DFT results

BaMgLa2O5 (Immm); r²SCAN; mean electron mass: 0.85 m_e
Rb2USb2S6 (#12); r2SCAN+rVV10; mean Bader basin volume (Rb): 28.6 Å³; mean Bader basin volume (U): 19.9 Å³; mean Bader basin volume (Sb): 20.5 Å³; mean Bader basin volume (S): 32.0 Å³
NdRuO3 (#62); r²SCAN; bulk modulus: 200 GPa
NiPt2In4 (R-3m); r²SCAN; energy of formation: -0.40 eV/atom
La2Si2Te (#166); HSEsol+SOC; calculated band gap: 0.00 eV
Si2N2O (Cmc21), N on O's site next to interstitial H; HSE; metastable transition level above valence band (-1/-2): 4.29 eV; metastable transition level below conduction band (-1/-2): 2.32 eV
CaTi2O5 (#5); r²SCAN (remark: has imaginary modes); electronic permittivity: 4.88; refractive index: 2.21; birefringence: 0.166; reflectance below the gap: 0.142; electronic polarisability: 12.8 Å³ per formula unit; highest polar longitudinal frequency: 886 cm-1
FeCo3Ni4 (#71), (100)-plane biaxial strain: +0.8%; r²SCAN; density of states within about 0.2 eV of the Fermi level: 0.797 states/eV per atom; spin polarisation near the Fermi level: -65.72 %; largest spin moment on one atom: 2.959 μB; energy relative to the unstrained cell: 0.910 meV/atom; mean in-plane stress, positive in tension: 1.607 GPa
BiGaWO6 (P-31c); r²SCAN; distance to the next valence band: 1.23 eV
Nb4AlC3 MAX phase; HSEsol; elastic constant C33: 385 GPa; elastic constant C44: 186 GPa; elastic constant C66: 174 GPa
MgAlNOF6 (#46); r2SCAN+rVV10; energy of formation: -2.89 eV/atom
ZrCoP (#11); r²SCAN; interband ε2 (0.5 eV): 32; interband ε2 (0.75 eV): 26; interband ε2 (1 eV): 25; interband ε2 (1.25 eV): 28; interband ε2 (1.5 eV): 30; interband ε2 (2 eV): 24
SrZrPt (#129); r²SCAN; reflectance (450 nm): 30 %; reflectance (550 nm): 47 %; reflectance (633 nm): 54 %; reflectance (650 nm): 52 %
Sr3CaS4 (Cmmm); r2SCAN+rVV10; vibrational free energy (50 K): 32 meV/atom; vibrational free energy (100 K): 28 meV/atom; vibrational free energy (200 K): 11 meV/atom; vibrational free energy (298 K): -17 meV/atom; vibrational free energy (600 K): -147 meV/atom; vibrational free energy (1000 K): -379 meV/atom
ordered ScSe0.75S0.25 (#65); r²SCAN; states at the Fermi level per eV per atom of its element (Sc 3d): 0.88; states at the Fermi level per eV per atom of its element (Se 4p): 0.058; states at the Fermi level per eV per atom of its element (S 3p): 0.026
Ca2ZrTiSi2O10 (P-1), Eu on Ca's site, in the growth that favours it most; r2SCAN with HSE06 band edges (remark: further charges may be stable); formation energy with Fermi level in mid gap: -0.43 eV